Simulation summary

zirconium copper germanide (Zr4CuGe) (space group No. 97) was studied in r2SCAN, where its r2SCAN Fermi-surface spread of the superconducting gap Δ_k, including any spin-orbit correction equals 27 %, its London magnetic penetration depth of the defect-free crystal (r2SCAN plus any SOC correction) equals 89 nm, its clean-limit coherence length (r2SCAN, with any SOC correction) equals 24 nm, its electron–phonon coupling constant times mean square phonon energy (r2SCAN, including any spin–orbit correction) equals 221 meV² and its logarithmic moment ω_log of the Eliashberg spectral function at the r2SCAN level, after any spin-orbit correction equals 14.3 meV.